Calculated properties

La4GaSi3 (space group Pmm2); r2SCAN; worst-axis ρ_0λ: 172 ×10⁻¹⁶ Ω m²
Au6In2Sb (space group P-3m1); r2SCAN; worst-axis ρ_0λ: 16.9 ×10⁻¹⁶ Ω m²
La3Zn2Al4 (space group C2/m); r2SCAN; worst-axis ρ_0λ: 30.5 ×10⁻¹⁶ Ω m²; degree of spin polarization of the current: 13 %
AgTa4S8 (space group P63/mmc); r2SCAN; worst-axis ρ_0λ: 215 ×10⁻¹⁶ Ω m²
Na2CeInSe4 (space group P2/m); r²SCAN+rVV10; worst-axis ρ_0λ: 364 ×10⁻¹⁶ Ω m²; degree of spin polarization of the current: 0.0 %
NiAuIn2 (space group Imm2); r2SCAN; worst-axis ρ_0λ: 12.1 ×10⁻¹⁶ Ω m²
CaLaCu2 (space group P63/mmc); r2SCAN; worst-axis ρ_0λ: 15.9 ×10⁻¹⁶ Ω m²
Zr3S4 (space group Cmmm); r2SCAN; worst-axis ρ_0λ: 15.6 ×10⁻¹⁶ Ω m²